First-principles data

Formula, Symmetry, Theory, Result
Fe2Al, P-3m1, HSE06, conventional cell volume (3 atoms) 38.46 Å³
HgZnS2, P6_3mc, PBEsol, conventional cell volume 177.7 Å³; number of atoms in the cell 8; volume per atom 22.21 Å³
Ti2Sn, P6_3/mmc, PBEsol, conventional cell volume (6 atoms) 105.9 Å³
TaSi, P-6m2, vdW-DF3-opt2, conventional cell volume 31.91 Å³; number of formula units Z 1
TiHfSi4, F222, PBEsol, conventional cell volume (24 atoms) 356.2 Å³
Li4Mg2SiGeO8, Pm, SevenNet-0 (machine-learned potential), conventional cell volume (16 atoms) 173.8 Å³
Be3ZnS2Se2, I4/mmm, PBE, conventional cell volume (16 atoms) 239.3 Å³
TaSeCl, Pmn2_1, vdW-DF-cx, conventional cell volume 258.7 Å³; number of formula units Z 4; volume per atom 21.56 Å³
InHOSe, P2_1/m, SevenNet-0 (machine-learned potential), conventional cell volume 141.8 Å³; number of atoms in the cell 8
Sr3BiF4, P4/mmm, r2SCAN, conventional cell volume 167.7 Å³; number of formula units Z 1; volume per atom 20.96 Å³
Li3VSSe3, R3m, r2SCAN0, "conventional cell volume (hexagonal axes, Z = 3) 679.9 Å³"
Zn2TeSe, R3m, r2SCAN+rVV10, conventional cell volume (hexagonal axes) 303.0 Å³; number of formula units Z 3; volume per atom 25.25 Å³
BaSrCa2Se8, P422, r2SCAN, conventional cell volume 325.9 Å³; number of formula units Z 1
Na2PbClF6, Fm-3m, r2SCAN, conventional cell volume (Z = 4) 838.0 Å³; volume per atom 20.95 Å³
GaIn4As2Sb3, Cm, PET-MAD-S 1.6 (machine-learned potential), conventional cell volume 621.6 Å³; number of atoms in the cell 20; volume per atom 31.08 Å³
rocksalt SrO, -, WC, conventional cell volume 135.1 Å³; number of formula units Z 4
GaSn2Sb, I-42d, r2SCAN, conventional cell volume (16 atoms) 517.2 Å³; volume per atom 32.32 Å³
K2MgCdAs2, P-4m2, BEEF-vdW, conventional cell volume 170.9 Å³; number of atoms in the cell 6
TiMo2Ni9, Fmmm, PET-OMat-S (machine-learned potential), conventional cell volume (Z = 4) 566.1 Å³; volume per atom 11.79 Å³
YInSe2, R3m, PET-OMat-S (machine-learned potential), "conventional cell volume (hexagonal axes, 12 atoms) 349.1 Å³; volume per atom 29.09 Å³"
VRh4Cd4Zn, Cmmm, r2SCAN, conventional cell volume 321.6 Å³; number of atoms in the cell 20
Cs2AuScCl6, P-3m1, PBE+U, conventional cell volume (10 atoms) 317.0 Å³
TiVW2, Cmmm, MACE-MPA-0 (machine-learned potential), conventional cell volume (Z = 2) 123.7 Å³; volume per atom 15.46 Å³
HfN, F-43m, PBEsol, conventional cell volume 115.3 Å³; number of formula units Z 4
Y5SnBi4, I4/m, r2SCAN+rVV10, conventional cell volume (Z = 2) 617.4 Å³; volume per atom 30.87 Å³
CaIn2Sb2, R-3m, r2SCAN+rVV10, conventional cell volume (hexagonal axes) 477.0 Å³; number of atoms in the cell 15
Cu6AgAuZn4, I4/mmm, PET-OMat-S (machine-learned potential), conventional cell volume (24 atoms) 325.7 Å³
Ba2SnBr6, P-3m1, r2SCAN+rVV10, conventional cell volume 348.7 Å³; number of formula units Z 1
Ce2TeH4, R-3m, PBEsol, conventional cell volume (hexagonal axes) 309.2 Å³; number of atoms in the cell 21
Nb10V, C2/m, GFN1-xTB (tight binding), conventional cell volume (Z = 2) 397.6 Å³
Ta2Ti3Nb4, Fmmm, PET-MAD-S 1.6 (machine-learned potential), conventional cell volume (36 atoms) 642.0 Å³
AlPO4, I-43d, r2SCAN+rVV10, conventional cell volume (72 atoms) 1064 Å³